- monoclinic Hg(PF6)Cl (C2, #5): r2SCAN+rVV10 electron occupation of the 2p subshell per fluorine atom 5.6, normalized first moment of the occupied F 2p projected density of states about the VBM -3.32 eV
- Gd3SbO3 (C2/m): r2SCAN electron occupation of the 5d subshell per gadolinium atom 1.4, normalized first moment of the occupied Gd 5d projected density of states about the VBM -4.77 eV, electron occupation of the 4f subshell per gadolinium atom 7.1, normalized first moment of the occupied Gd 4f projected density of states about the VBM -5.64 eV, electron occupation of the 5s subshell per antimony atom 1.5, normalized first moment of the occupied Sb 5s projected density of states about the VBM -9.24 eV
- tetragonal YSc4Ru5 (P4/mmm, #123): r2SCAN electron occupation of the 4d subshell per yttrium atom 2.1, occupied Y 4d band center relative to the Fermi level -1.97 eV, electron occupation of the 3d subshell per scandium atom 1.8, occupied Sc 3d band center relative to the Fermi level -1.76 eV, electron occupation of the 4d subshell per ruthenium atom 7.6, occupied Ru 4d band center relative to the Fermi level -1.59 eV
- rhombohedral AuSn2As (R-3m, #166): r2SCAN electron occupation of the 5d subshell per gold atom 9.6, occupied Au 5d band center relative to the Fermi level -4.82 eV, electron occupation of the 5s subshell per tin atom 1.7, occupied Sn 5s band center relative to the Fermi level -6.77 eV, electron occupation of the 5p subshell per tin atom 2.3, occupied Sn 5p band center relative to the Fermi level -3.64 eV
- orthorhombic Y4C2Bi (Cmcm, #63): r2SCAN electron occupation of the 4d subshell per yttrium atom 1.9, electron occupation of the 2p subshell per carbon atom 3.4, occupied C 2p band center relative to the Fermi level -1.60 eV, electron occupation of the 6s subshell per bismuth atom 1.6, occupied Bi 6s band center relative to the Fermi level -11.23 eV, electron occupation of the 6p subshell per bismuth atom 3.8
- monoclinic La2Si2O7 (P2_1/c, #14): r2SCAN electron occupation of the 2p subshell per oxygen atom 5.0, normalized first moment of the occupied O 2p projected density of states about the VBM -2.01 eV
- cubic BaBe13 (Fm-3c, #226): r2SCAN electron occupation of the 5p subshell per barium atom 5.9, occupied Ba 5p band center relative to the Fermi level -12.30 eV
- rhombohedral Sc8As3PSe3 (R-3m, #166): r2SCAN electron occupation of the 3p subshell per phosphorus atom 4.1, occupied P 3p band center relative to the Fermi level -3.54 eV, electron occupation of the 4p subshell per selenium atom 4.8, occupied Se 4p band center relative to the Fermi level -4.89 eV
- tetragonal Hf4CoGe (I422, #97): r2SCAN electron occupation of the 5d subshell per hafnium atom 3.1, occupied Hf 5d band center relative to the Fermi level -1.77 eV, electron occupation of the 3d subshell per cobalt atom 7.8, occupied Co 3d band center relative to the Fermi level -2.23 eV, electron occupation of the 4s subshell per germanium atom 1.3, occupied Ge 4s band center relative to the Fermi level -9.41 eV
- Ag5Pd2F12 (P-1): r2SCAN electron occupation of the 4d subshell per silver atom 9.8, normalized first moment of the occupied Ag 4d projected density of states about the VBM -1.35 eV, electron occupation of the 4d subshell per palladium atom 8.0, normalized first moment of the occupied Pd 4d projected density of states about the VBM -3.51 eV, electron occupation of the 2p subshell per fluorine atom 5.6, normalized first moment of the occupied F 2p projected density of states about the VBM -4.30 eV
- hexagonal SrLa5In3 (P-62m, #189): r2SCAN electron occupation of the 5d subshell per lanthanum atom 2.2, occupied La 5d band center relative to the Fermi level -1.19 eV, electron occupation of the 4f subshell per lanthanum atom 0.1, occupied La 4f band center relative to the Fermi level -0.74 eV, electron occupation of the 5s subshell per indium atom 1.2, occupied In 5s band center relative to the Fermi level -5.10 eV
- LiLa2Ni4Si3 (P-4m2): r2SCAN electron occupation of the 3p subshell per silicon atom 3.1, occupied Si 3p band center relative to the Fermi level -3.00 eV
- monoclinic ZnInF5 (C2/c, #15): r2SCAN electron occupation of the 3d subshell per zinc atom 9.9, normalized first moment of the occupied Zn 3d projected density of states about the VBM -2.76 eV, electron occupation of the 5s subshell per indium atom 0.4, normalized first moment of the occupied In 5s projected density of states about the VBM -5.14 eV, electron occupation of the 5p subshell per indium atom 0.5, normalized first moment of the occupied In 5p projected density of states about the VBM -3.26 eV
- orthorhombic Ni4PdPt5 (Pmmm, #47): r2SCAN electron occupation of the 3d subshell per nickel atom 8.7, occupied Ni 3d band center relative to the Fermi level -2.08 eV, electron occupation of the 4d subshell per palladium atom 9.3, occupied Pd 4d band center relative to the Fermi level -2.94 eV, electron occupation of the 5d subshell per platinum atom 9.0, occupied Pt 5d band center relative to the Fermi level -3.58 eV
- tetragonal MnAu8Zn5 (I-4, #82): r2SCAN electron occupation of the 3d subshell per manganese atom 5.5, occupied Mn 3d band center relative to the Fermi level -3.52 eV, electron occupation of the 5d subshell per gold atom 9.8, occupied Au 5d band center relative to the Fermi level -4.78 eV, electron occupation of the 3d subshell per zinc atom 10, occupied Zn 3d band center relative to the Fermi level -7.71 eV
- triclinic C13H20Br2N4Ni (P-1, #2): r2SCAN+rVV10 electron occupation of the 2p subshell per carbon atom 2.9, normalized first moment of the occupied C 2p projected density of states about the VBM -5.07 eV, electron occupation of the 4p subshell per bromine atom 5.6, normalized first moment of the occupied Br 4p projected density of states about the VBM -1.35 eV
- monoclinic NaAgHfTe3 (P2_1/m, #11): r2SCAN+rVV10 electron occupation of the 4d subshell per silver atom 9.8, normalized first moment of the occupied Ag 4d projected density of states about the VBM -4.85 eV, electron occupation of the 5d subshell per hafnium atom 2.8, electron occupation of the 5s subshell per tellurium atom 1.8, normalized first moment of the occupied Te 5s projected density of states about the VBM -11.31 eV, electron occupation of the 5p subshell per tellurium atom 4.6
- C18H16N4O2S (P1): r2SCAN+rVV10 electron occupation of the 2p subshell per carbon atom 2.7, normalized first moment of the occupied C 2p projected density of states about the VBM -4.73 eV, electron occupation of the 1s subshell per hydrogen atom 0.7, normalized first moment of the occupied H 1s projected density of states about the VBM -5.66 eV, electron occupation of the 2p subshell per oxygen atom 4.7, normalized first moment of the occupied O 2p projected density of states about the VBM -2.65 eV
- Tl2SiS3 (C2/m): r2SCAN+rVV10 electron occupation of the 6s subshell per thallium atom 1.9, normalized first moment of the occupied Tl 6s projected density of states about the VBM -4.02 eV, electron occupation of the 6p subshell per thallium atom 0.9, electron occupation of the 3p subshell per silicon atom 2.2, electron occupation of the 3p subshell per sulfur atom 4.6, normalized first moment of the occupied S 3p projected density of states about the VBM -2.48 eV
- tetragonal LaRhC2 (P4_1, #76): r2SCAN electron occupation of the 2p subshell per carbon atom 3.1, occupied C 2p band center relative to the Fermi level -5.09 eV
- trigonal TeSe2 (P-3m1, #164): r2SCAN+rVV10 electron occupation of the 5s subshell per tellurium atom 2.0, normalized first moment of the occupied Te 5s projected density of states about the VBM -11.52 eV, electron occupation of the 5p subshell per tellurium atom 3.2, electron occupation of the 4p subshell per selenium atom 4.4, normalized first moment of the occupied Se 4p projected density of states about the VBM -2.61 eV
- tetragonal LaCu2Au4 (I4/mmm, #139): r2SCAN electron occupation of the 5d subshell per gold atom 9.7, occupied Au 5d band center relative to the Fermi level -4.76 eV
- orthorhombic CuSnIrS4 (Imma, #74): r2SCAN electron occupation of the 3d subshell per copper atom 9.7, normalized first moment of the occupied Cu 3d projected density of states about the VBM -1.74 eV, electron occupation of the 5s subshell per tin atom 1.3, normalized first moment of the occupied Sn 5s projected density of states about the VBM -8.01 eV, electron occupation of the 5p subshell per tin atom 1.9, electron occupation of the 5d subshell per iridium atom 7.6
- K2MgI2Br2 (C2/m): r2SCAN+rVV10 electron occupation of the 3p subshell per potassium atom 6.0, normalized first moment of the occupied K 3p projected density of states about the VBM -12.47 eV, electron occupation of the 5p subshell per iodine atom 5.7, normalized first moment of the occupied I 5p projected density of states about the VBM -1.12 eV, electron occupation of the 4p subshell per bromine atom 5.8, normalized first moment of the occupied Br 4p projected density of states about the VBM -1.36 eV
- Mn2Pd6Sn (P-1): r2SCAN electron occupation of the 3d subshell per manganese atom 5.4, occupied Mn 3d band center relative to the Fermi level -3.31 eV, electron occupation of the 4d subshell per palladium atom 9.4, occupied Pd 4d band center relative to the Fermi level -2.87 eV, electron occupation of the 5s subshell per tin atom 1.3, occupied Sn 5s band center relative to the Fermi level -8.34 eV
- orthorhombic MgPd3Au2 (Cmmm, #65): r2SCAN electron occupation of the 4d subshell per palladium atom 9.5, occupied Pd 4d band center relative to the Fermi level -2.28 eV, electron occupation of the 5d subshell per gold atom 9.7, occupied Au 5d band center relative to the Fermi level -4.21 eV
- orthorhombic La2YAg (Imm2, #44): r2SCAN electron occupation of the 5d subshell per lanthanum atom 2.4, occupied La 5d band center relative to the Fermi level -1.01 eV, electron occupation of the 4f subshell per lanthanum atom 0.1, occupied La 4f band center relative to the Fermi level -0.68 eV, electron occupation of the 4d subshell per yttrium atom 1.9, occupied Y 4d band center relative to the Fermi level -0.92 eV
- hexagonal Hf2Ni3Al (P6_3/mmc, #194): r2SCAN electron occupation of the 5d subshell per hafnium atom 3.1, occupied Hf 5d band center relative to the Fermi level -2.66 eV, electron occupation of the 3d subshell per nickel atom 8.8, occupied Ni 3d band center relative to the Fermi level -2.44 eV, electron occupation of the 3p subshell per aluminum atom 2.6, occupied Al 3p band center relative to the Fermi level -3.45 eV
- orthorhombic LaMg5Pd2 (Immm, #71): r2SCAN electron occupation of the 5d subshell per lanthanum atom 2.4, occupied La 5d band center relative to the Fermi level -1.80 eV, electron occupation of the 4f subshell per lanthanum atom 0.2, occupied La 4f band center relative to the Fermi level -1.59 eV, electron occupation of the 4d subshell per palladium atom 9.6, occupied Pd 4d band center relative to the Fermi level -3.36 eV
- monoclinic Na2ZnCl2F2 (C2/m, #12): r2SCAN electron occupation of the 3d subshell per zinc atom 10, normalized first moment of the occupied Zn 3d projected density of states about the VBM -4.14 eV, electron occupation of the 3p subshell per chlorine atom 5.7, normalized first moment of the occupied Cl 3p projected density of states about the VBM -1.21 eV, electron occupation of the 2p subshell per fluorine atom 5.8, normalized first moment of the occupied F 2p projected density of states about the VBM -2.46 eV
- rhombohedral Cs8Au4Br3Cl (R-3m, #166): r2SCAN+rVV10 electron occupation of the 3p subshell per chlorine atom 5.8, normalized first moment of the occupied Cl 3p projected density of states about the VBM -1.72 eV
- tetragonal YZr2Si2 (P4/mbm, #127): r2SCAN electron occupation of the 4d subshell per yttrium atom 2.2, occupied Y 4d band center relative to the Fermi level -1.62 eV, electron occupation of the 4d subshell per zirconium atom 3.2, occupied Zr 4d band center relative to the Fermi level -1.71 eV, electron occupation of the 3p subshell per silicon atom 3.0, occupied Si 3p band center relative to the Fermi level -2.78 eV